Calculated properties

With r2SCAN, we obtain for NaLiOsCl6 (space group No. 163) a distance to the next valence band of its spin of 0.00 eV.
With r2SCAN, we obtain for MnThSe3 (space group Cmcm) a distance to the next valence band of its spin of 0.41 eV.
With r2SCAN+U, we obtain for CaMn3Sn4O12 (space group No. 204) a distance to the next valence band of its spin of 0.00 eV.
With r2SCAN+U, we obtain for CuMg30FeO32 (space group No. 123) a distance to the next valence band of its spin of 0.62 eV and a distance to the valence top of the other spin of 0.30 eV.